With r2SCAN+rVV10, we obtain for Bi2Te3(0001)/Bi2O2Se(103), coincidence cell 2 a work of separation of 0.370 J m-2, a minimum atom–atom distance between film and substrate of 3.29 Å and an interface dipole Δ of -0.000927 eV.
Calculations on CuAl2-type Mo2B(101) with a TiN(001) overlayer with r2SCAN+rVV10 yield a work of separation of 2.67 J m-2, an effective work of adhesion min(W_sep, 2γ_metal) of 2.67 J m-2, a contact angle of 60 ° and a vertical distance across the interface of 2.01 Å.
Calculations on HoHg(110)/NaCl(100) with r2SCAN+rVV10 (remark: this method failed a lab check: work of separation) yield a work of separation of 0.432 J m-2.
Experimentally, Ni on ZrO2 has a work of adhesion of 0.9 J/m² (liquid metal). Calculations on ZrO2(100) (polar orthorhombic hafnia type) with a Ni(111) overlayer with r2SCAN+rVV10 (remark: this method failed a lab check: a work of adhesion's change between two substrates) yield a work of separation of 1.47 J m-2, an effective work of adhesion min(W_sep, 2γ_metal) of 1.47 J m-2 and a contact angle of 114 °.